Task: estimate the r2SCAN result for Ca₂Zn₃Ga₄Sn in P4̄m2.
Answer: Drude plasma energy ħΩ_p 4.94 eV, rms Fermi velocity ⟨v_F²⟩^(1/2) 9.86 ×10⁵ m/s, ρ_0λ product 21.0 ×10⁻¹⁶ Ω m², min. plasma freq. 2.17 eV, maximum plasma energy ħω_p 5.85 eV and figure of merit ρλ along the optimal transport axis 15.3 ×10⁻¹⁶ Ω m²

Task: estimate the r2SCAN+rVV10 with HSE06 band edges result for a Mg dopant on a Sc site (MgSc) in BaCuScTe₂Se in Cmcm (in the growth environment that most promotes this defect).
Answer: defect formation energy E^f for a mid-gap Fermi level 0.28 eV

Task: estimate the r2SCAN result for ZrTaIr₂SnSb in P4̄m2.
Answer: net spin moment 0.0 μB per atom

Q: What does r2SCAN+rVV10 shifted to the HSE06 gap give for C₂H₁₄N₆O₆P₂Zn in Fdd2?
A: The refractive index n along [100] at λ = 589 nm is 1.57, the RI at 589 nm (along b) is 1.57 and the refractive index along the c axis at 589 nm is 1.58.

Q: What does r2SCAN give for KSb(PO₄)₂ in R3̄?
A: The average frequency weighted by the K partial VDOS is 88 1/cm, the average frequency weighted by the Sb partial VDOS is 242 1/cm, the average frequency weighted by the P partial VDOS is 642 1/cm and the average frequency weighted by the O partial VDOS is 516 1/cm.

Q: What does r2SCAN give for TiRhZn₆ in P6̄m2?
A: The wavelength of the reflectance dip is 490 nm and the reflectance at the local minimum of the reflection spectrum is 44 %.

Task: estimate the r2SCAN result for NbP2 in C2/m.
Answer: Nb 4d contribution to N(E_F) in states per eV per Nb atom 0.069 and P 3p contribution to N(E_F) in states per eV per P atom 0.025

Task: estimate the r2SCAN+U result for Sr₂Mn(OH)₆ in P2₁/c.
Answer: calculated VBM–CBM gap 2.9 eV

Q: What does r2SCAN+rVV10 give for C₈H₂₂MnSi₂ in P1̄?
A: The G-modulus is 6.6 GPa, the modulus of elasticity is 16.6 GPa, the Poisson's ratio is 0.26, the density ρ is 1.33 g/cm3, the inverse volume compressibility is 11.2 GPa and the universal anisotropy is 0.91.

Task: estimate the r2SCAN+rVV10 result for C₁₂H₆N₂S₄ in P2₁/c.
Answer: carbon 2p occupation number per atom 2.7, occupied C 2p band center relative to the valence band maximum -5.60 eV, hydrogen 1s occupation number per atom 0.7, occupied H 1s band center relative to the valence band maximum -7.03 eV, nitrogen 2p occupation number per atom 3.5 and occupied N 2p band center relative to the valence band maximum -4.67 eV

Task: estimate the r2SCAN result for Ag₂GeSn in P4/mmm.
Answer: volume per atom 20 Å³/atom

Q: What does r2SCAN give for AgMg₂BO₄ in I4̄2m?
A: The volume per atom is 10 Å³/atom.

Task: estimate the r2SCAN result for Sn₃VMo₃SbO₁₆ in Pm.
Answer: volume per atom 17 Å³/atom

Q: What does r2SCAN with spin–orbit coupling give for Sn3S4 in C2/m?
A: The spin-orbit-induced spin splitting in the valence band is 0.00 meV, the valence-band spin-splitting coefficient α is 0.00 eV Å, the CB spin splitting is 0.00 meV and the SOC-induced spin-splitting parameter α (conduction band) is 0.00 eV Å.

Task: estimate the r2SCAN result for InGa2Sn2 in P4/mbm.
Answer: ρλ product along the least favorable axis 10.8 ×10⁻¹⁶ Ω m²

Q: What does r2SCAN+rVV10 give for ScGeTe in P4/nmm?
A: The ΔH_f is -0.9 eV atom⁻¹.

Task: estimate the r2SCAN result for HoNi₄P₂ in P4₂/mnm.
Answer: Ho 5d contribution to N(E_F) in states per eV per Ho atom 0.51, Ni 3d contribution to N(E_F) in states per eV per Ni atom 0.84 and P 3p contribution to N(E_F) in states per eV per P atom 0.38

Task: estimate the rVV10 result for VWS₃Se in P3m1.
Answer: K_0 54 GPa

Task: estimate the HSE06 with spin–orbit coupling result for p-type carriers in MgGeF₆ (magnesium hexafluorogermanate) in Fm3̄m.
Answer: S at carrier concentration 1e+18 cm⁻³ and T = 600 K 865 μV/K, S at carrier concentration 1e+19 cm⁻³ and T = 600 K 666 μV/K, S at carrier concentration 1e+20 cm⁻³ and T = 600 K 468 μV/K and S at carrier concentration 1e+21 cm⁻³ and T = 600 K 269 μV/K

Task: estimate the r2SCAN+rVV10 and r2SCAN result for AuInTe₂ in I4̄2m.
Answer: single-crystal elastic constant C11 36.3 GPa, single-crystal elastic constant C12 32.1 GPa, single-crystal elastic constant C13 10.7 GPa, single-crystal elastic constant C33 33.5 GPa, single-crystal elastic constant C44 4.8 GPa and single-crystal elastic constant C66 35.8 GPa

Task: estimate the r2SCAN result for Sc₃VP₄ in P3m1.
Answer: DOS within ~0.2 eV of E_F 0.322 states/eV per atom, Hill shear modulus 75.13 GPa, modulus of elasticity (Hill average) 185.0 GPa, stiffness matrix element C11 190.4 GPa, stiffness matrix element C12 59.48 GPa and stiffness matrix element C13 79.85 GPa

Task: estimate the r2SCAN result for GaO (gallium(II) oxide) in P4₁2₁2.
Answer: powder SHG coefficient 0.00 pm/V and maximum second-order NLO coefficient d for co-polarized fundamental and SH waves 0.00 pm/V

Task: estimate the r2SCAN result for BaZn₂Si₂O₇ in Cmcm (temperature: 600 K).
Answer: Λ_median of heat-carrying phonons 11 nm, median v_g (heat carriers) 2.3 km/s and median relaxation time of heat-carrying phonons 4.0 ps

Task: estimate the r2SCAN+U result for MgFeV(P₂O₇)₂ in P1.
Answer: hole mass 7° off the a-axis 9.2 m₀ and hole mass along an axis tilted 15° from [111̄] 29 m₀